Compound  Method  Result
WSe2 on Mo0.75W0.25Te2  r2SCAN+rVV10 with HSE06 band edges  electron barrier from Mo0.75W0.25Te2 into WSe2 0.191 eV
vertical WTe2/MoTe2 heterostructure of monolayers  r2SCAN+rVV10 with HSE06 band edges  electron barrier from MoTe2 into WTe2 0.090 eV
Mo0.75W0.25Te2 on MoTeS  r2SCAN+rVV10 with HSE06 band edges  electron barrier from MoTeS into Mo0.75W0.25Te2 0.920 eV